First-principles data

Compound  Space group  Theory  Remark  Result
Ta5Mo4Ir  P4/mmm  r²SCAN  -  imaginary dielectric function ε2 (interband only) at 3 eV 18; imaginary dielectric function ε2 (interband only) at 5 eV 17
lanthanum monosilicide (LaSi)  Cmcm  r²SCAN  the magnetic order is undecided  net magnetization 0.07 μB per atom